compound & space group & method & bulk modulus [GPa] \\
\hline
orthorhombic Ac2 Ba1 Ge1 Se2 & No. 59 & r2SCAN+rVV10 & 51 \\
tetragonal Cl1 Li2 O1 Rb1 & No. 123 & MACE-MPA-0+D3(BJ) (machine-learned potential) & 24 \\